Calculated properties

- La2CrNi3As4 (space group P-4m2, no. 115): r²SCAN logarithmic volume derivative of the magnetic moment 0.65, bulk modulus 110 GPa
- Na2CaP4O12 (space group P4/nbm, no. 125): PBE0 (remark: without LO-TO splitting) ω_max(Γ) 1291 cm^-1